First-principles data

r²SCAN+rVV10 gives a-Te26.7O61.7Li10Ti1.7 (remark: a learned potential made the glass) an electronic dielectric constant of 4.25 and a static dielectric constant of 22.0.
a search for hops corrected in HSE06 (with a learned potential, which alone relaxed some or all structures) gives Al2MoO6 in P42/mnm a migration barrier for O by vacancies along the easiest path, by HSE06 of 1.11 eV.